| compound | symmetry | method | result |
|---|---|---|---|
| Sn$_6$SeS$_5$ | C2/m, monoclinic | r²SCAN+rVV10 | field gradient Vzz (Se) -1.18 ×10²¹ V/m²; field gradient's asymmetry (Se) 0.69 |
| ZnRh$_4$Hf$_3$ | R$\bar{3}$m, rhombohedral | r2SCAN meta-GGA | field gradient Vzz (Zn) 0.17 ×10²¹ V/m²; field gradient's asymmetry (Zn) 0.00; quadrupole coupling size (Zn) 0.491 MHz; highest NQR line (Zn) 0.147 MHz |
| PuCs$_2$B$_2$O$_7$ | C2/c, monoclinic | r²SCAN+U | field gradient Vzz (Cs) 8.73 ×10²¹ V/m²; field gradient's asymmetry (Cs) 0.97; quadrupole coupling size (Cs) 0.724 MHz; highest NQR line (Cs) 0.139 MHz; field gradient Vzz (B) 2.50 ×10²¹ V/m²; field gradient's asymmetry (B) 0.41 |
| BiLa$_4$SbN | Cmcm, orthorhombic | r²SCAN+rVV10 | field gradient Vzz (Bi) -12.4 ×10²¹ V/m²; field gradient's asymmetry (Bi) 0.55; quadrupole coupling size (Bi) 126 MHz; highest NQR line (Bi) 20.5 MHz; field gradient Vzz (Sb) 5.56 ×10²¹ V/m²; field gradient's asymmetry (Sb) 0.46 |
| TiAl3-type TlPd$_3$ | - | r2SCAN meta-GGA | field gradient Vzz (Tl) -3.72 ×10²¹ V/m²; field gradient's asymmetry (Tl) 0.00 |
| Nb$_2$CuBa$_3$O$_9$ | C2/m, monoclinic | r²SCAN+U | field gradient Vzz (Cu) -20.6 ×10²¹ V/m²; field gradient's asymmetry (Cu) 0.00; quadrupole coupling size (Cu) 110 MHz; highest NQR line (Cu) 54.8 MHz; field gradient Vzz (Nb) 0.99 ×10²¹ V/m²; field gradient's asymmetry (Nb) 0.84 |
| FeEu$_3$O$_6$ | Cmc2$_1$, orthorhombic | r²SCAN+U | field gradient Vzz (Fe) -5.32 ×10²¹ V/m²; field gradient's asymmetry (Fe) 0.54 |
| BeHgSe$_2$ | Pna2$_1$, orthorhombic | r2SCAN meta-GGA | field gradient Vzz (Be) 0.049 ×10²¹ V/m²; field gradient's asymmetry (Be) 0.12; quadrupole coupling size (Be) 0.063 MHz |
| Ga$_3$RhCa$_3$Ge$_2$ | P$\bar{6}$2m, hexagonal | r2SCAN meta-GGA | field gradient Vzz (Ga) -6.86 ×10²¹ V/m²; field gradient's asymmetry (Ga) 0.24; quadrupole coupling size (Ga) 28.4 MHz; highest NQR line (Ga) 14.3 MHz; field gradient Vzz (Ge) -16.6 ×10²¹ V/m²; field gradient's asymmetry (Ge) 0.00 |
| Zn$_2$AgNaCl$_6$ | C2/c, monoclinic | r²SCAN+rVV10 | field gradient Vzz (Na) -0.58 ×10²¹ V/m²; field gradient's asymmetry (Na) 0.25; quadrupole coupling size (Na) 1.46 MHz; highest NQR line (Na) 0.737 MHz; field gradient Vzz (Ag) 1.41 ×10²¹ V/m²; field gradient's asymmetry (Ag) 0.31 |
| AgFe$_3$S$_2$O$_{14}$H$_6$ | R$\bar{3}$m, rhombohedral | r²SCAN+U | field gradient Vzz (Ag) -4.56 ×10²¹ V/m²; field gradient's asymmetry (Ag) 0.03; field gradient Vzz (Fe) 5.23 ×10²¹ V/m²; field gradient's asymmetry (Fe) 0.24; field gradient Vzz (H) 3.76 ×10²¹ V/m²; field gradient's asymmetry (H) 0.06 |
| AuAs$_2$Te | P2/m, monoclinic | r2SCAN meta-GGA | field gradient Vzz (As) 3.87 ×10²¹ V/m²; field gradient's asymmetry (As) 0.16; quadrupole coupling size (As) 29.1 MHz; highest NQR line (As) 14.6 MHz; field gradient Vzz (Te) -7.51 ×10²¹ V/m²; field gradient's asymmetry (Te) 0.39 |
| LiMg4Ru2H13 | P63/mmc | r2SCAN meta-GGA | field gradient Vzz (Li) -0.28 ×10²¹ V/m²; field gradient's asymmetry (Li) 0.00; quadrupole coupling size (Li) 0.268 MHz; highest NQR line (Li) 0.134 MHz; field gradient Vzz (Ru) 0.152 ×10²¹ V/m²; field gradient's asymmetry (Ru) 0.00 |
| CdCaSrAsP | Cmc2$_1$, orthorhombic | r²SCAN+rVV10 | field gradient Vzz (Sr) 3.22 ×10²¹ V/m²; field gradient's asymmetry (Sr) 0.21; quadrupole coupling size (Sr) 23.7 MHz; highest NQR line (Sr) 3.94 MHz; field gradient Vzz (Ca) 1.49 ×10²¹ V/m²; field gradient's asymmetry (Ca) 0.42 |
| Mg4PdGa3 | Pmm2 | r2SCAN meta-GGA | field gradient Vzz (Pd) -2.42 ×10²¹ V/m²; field gradient's asymmetry (Pd) 0.20; quadrupole coupling size (Pd) 38.6 MHz; highest NQR line (Pd) 11.5 MHz |
| Bi$_2$GaKRb$_2$ | Ibam, orthorhombic | r²SCAN+rVV10 | field gradient Vzz (Bi) -60.9 ×10²¹ V/m²; field gradient's asymmetry (Bi) 0.30; quadrupole coupling size (Bi) 621 MHz; highest NQR line (Bi) 103 MHz |